Computed values

Task: estimate the DFT (r2SCAN) result for NaInS2 (R3m).
Answer: hole conductivity effective mass (directional harmonic mean) 0.763 mₑ

Q: What does DFT (PBEsol) give for Rb2PdCuF6 (Fm-3m)?
A: The spin polarization near the Fermi level is 9.82 % and the highest spin moment of any atom is 0.576 Bohr magnetons.

Task: estimate the DFT (r2SCAN) result for Ag2 Nb1 S6 V2 (P-1).
Answer: electron band mass 2.50 mₑ

Task: estimate the r²SCAN+rVV10 result for Hf1 Pd1 Te2 (P2_1/c).
Answer: V/N 26.9 Å³ per atom

Q: What does DFT (r2SCAN) give for Ca2 Ir1 O6 Y1 (P2_1/c)?
A: The mass density is 5.94 g/cm³.

Task: estimate the r²SCAN + spin-orbit coupling result for holes in Hg2CdTeSe2 (Cmc21) (remark: The undoped crystal's own electrons and holes change the coefficient by 10 μV/K or more up to 10¹⁹ per cm³ at 300 K, up to 10²⁰ at 600 K and up to 10²⁰ at 900 K, and the second set's often at heavier doping and lower temperature too. Those values, of which some even have their sign reversed, hang on the gap, and on giving electrons and holes the same relaxation time. r2SCAN usually makes a gap too narrow. HSE06 gives these bands a gap of 0.29 eV).
Answer: (S²σ/τ)_max at T = 600 K subject to abs(S) ≥ 100 μV/K 14 ×10¹⁰ W/(m K² s)

Task: estimate the DFT (r2SCAN) result for As2 Cu1 Li1 Sr2 (P-6m2).
Answer: E_form -1.06 eV per atom

Task: estimate the HSE06 + spin-orbit coupling result for the In0.5Al0.375Ga0.125As0.125P0.875/In0.5Al0.5As0.5P0.5 heterojunction (substrate: GaAs(001)).
Answer: conduction band offset ΔEc (positive if lower in the first layer) -0.008 eV, valence band offset ΔEv (positive if lower in the second layer) -0.195 eV, theoretical band gap of the first layer 2.133 eV and theoretical band gap of the second layer 1.930 eV

Task: estimate the optPBE-vdW result for a substitutional Pd impurity at the Ni site in In1 Ni3 (Pm-3m) (sublattice concentration 1/24) (remark: doubtful: it includes the strain energy of another functional's geometry).
Answer: ΔE_sub -0.35 eV

Task: estimate the DFT (r2SCAN) result for Al3 Cu1 Nd1 (I4mm).
Answer: bandwidth of hyperbolic dispersion 0.00 eV, CIELAB chroma C*ab 0.0, lightness in CIE L*a*b* colour space 80, a* 0.00, b* 0.0 and smallest principal plasma frequency ħω_p 4.04 eV

Q: What does MS1 give for Pb3Hg2Sn3S8 (Cm)?
A: The theoretical smallest valence-to-conduction band gap at the same k-point is 0.453 eV.

Q: What does hybrid DFT (HSE06) give for Li4 Ni1 O6 Ru1 (C2)?
A: The max. abs. magnetic moment per Ru atom (within atomic spheres) is 1.62 Bohr magnetons, the max. abs. magnetic moment per Ni atom (within atomic spheres) is 0.94 Bohr magnetons and the max. abs. magnetic moment per O atom (within atomic spheres) is 0.23 Bohr magnetons.

Q: What does DFT (r2SCAN) give for F8 H2 Na2 Pd1 (C2/m)?
A: The electron band mass is 8.70 mₑ.

Task: estimate the r²SCAN+rVV10 result for Cs1 Cu1 S2 Zn1 (Cmme).
Answer: Vzz(Cs) -2.07 ×10²¹ V/m², EFG asymmetry (Cs) 0.26, absolute value of eQV_zz/h at the cesium nucleus 0.171 MHz, maximum cesium nuclear quadrupole resonance (NQR) frequency 0.036 MHz, Vzz(Cu) -11.3 ×10²¹ V/m² and EFG asymmetry (Cu) 0.29

Task: estimate the r²SCAN with HSE06 band edges result for CaAg on a β-Ga2O3(010) substrate (remark: this method failed its lab check).
Answer: electron injection barrier 0.20 eV and hole injection barrier 3.98 eV

Q: What does hybrid DFT (HSE06) give for a substitutional Re impurity at the W site next to a vacant Se site in 2H-WSe2?
A: The (+1/0) level relative to the valence band maximum is 0.31 eV, the (+1/0) level's depth below the conduction band minimum is 1.14 eV, the (0/−1) level relative to the valence band maximum is 1.01 eV and the (0/−1) level's depth below the conduction band minimum is 0.44 eV.

Task: estimate the RPBE result for Th3P4-type La3S4.
Answer: E_form -2.08 eV per atom
Measurements on it find a formation enthalpy of -401 kcal/mol (298 K).

Q: What does hybrid DFT (HSE06) give for a substitutional Ag impurity at the Cd site next to a vacant Te site in sphalerite-type CdTe?
A: The binding energy of the complex (Fermi energy at the valence band edge, positive if bound) is 0.66 eV, the binding energy of the complex (Fermi energy at mid-gap, positive if bound) is 0.82 eV, the binding energy of the complex (Fermi energy at the conduction band edge, positive if bound) is 0.35 eV and the binding energy of the complex (neutral defects, positive if bound) is 1.41 eV.

Task: estimate the HSE12s result for a Co1 Cr1 O4(110) slab (Cmcm) (slab thickness = 13.4 Å).
Answer: net spin moment 0.61 μB per atom

Q: What does DFT (r2SCAN) give for Ta5 Zn1 (Cmmm)?
A: The DOS(EF) (with SOC) is 1.00 per eV per atom and the SOC-corrected cohesive energy is 6.47 eV per atom.

Q: What does r²SCAN+rVV10 give for a Li2 S4 Si1 Sn1(312) slab (I-42m)?
A: The E_surf is 0.51 J/m2.

Q: What does DFT (r2SCAN) give for Co2 Nb1 Sc1 (P4/mmm)?
A: The ρλ product along the least favorable axis is 27.3 ×10⁻¹⁶ Ω m² and the spin polarization of the current is 44 %.

Q: What does DFT (r2SCAN) give for Ag4 Au1 O4 (I4/m)?
A: The V/N is 13.7 Å³ per atom.

Q: What does DFT (r2SCAN) give for Fe1 Gd1 K1 O3 (Cmcm)?
A: The Curie temp. is 83 K, the mean-field estimate of the ordering temperature is 185 K, the asymptotic Curie temperature is -154 K, the spin-wave stiffness is 31 meV Å² and the A_exch is 0.36 pJ/m.

Task: estimate the DFT (r2SCAN) result for Ba1 Ga3 Mg9 (C2/m).
Answer: N_5d(EF) of Ba in states/(eV·Ba atom) 0.76, N_4s(EF) of Ga in states/(eV·Ga atom) 0.062 and N_4p(EF) of Ga in states/(eV·Ga atom) 0.39

Task: estimate the DFT (r2SCAN) result for NaLiTl2F8 (P2/m).
Answer: mean Bader atomic volume of sodium 7.7 Å3, mean Bader atomic volume of lithium 3.5 Å3, mean Bader atomic volume of thallium 14.2 Å3 and mean Bader atomic volume of fluorine 13.8 Å3

Q: What does DFT (r2SCAN) give for Cu4P3Se4 (P-1)?
A: The B0 is 41 GPa.

Q: What does r²SCAN+rVV10 and r²SCAN give for Br1 N1 O3 (P2_12_12_1) (remark: signs depend on the cell's orientation)?
A: The piezo coefficient d14 is 0.9 pC/N, the piezo coefficient d25 is 1.8 pC/N and the piezo coefficient d36 is -19.1 pC/N.

Task: estimate the DFT (r2SCAN) result for a Ga1 Mn2 N6 Y1 Zr2(110) slab (Cm) (remark: may be polar).
Answer: E_surf 1.65 J/m2

Task: estimate the DFT (PBEsol) result for Co3 Ni1 (Pm-3m) (in the MoCo3 lattice).
Answer: lowest q = 0 optical phonon frequency ν_opt (minus sign if imaginary) 149.0 cm⁻¹

Q: What does DFT (r2SCAN) give for Al1 Fe1 Zr4 (P4/mcc)?
A: The V/N is 20.1 Å³ per atom.

Task: estimate the DFT (r2SCAN) result for an As1 S4 Sc6(100) slab (Cmcm) (top layer As1 S4 Sc6, then As1 S4 Sc6).
Answer: direction-averaged surface stress (tensile positive) 0.9 N/m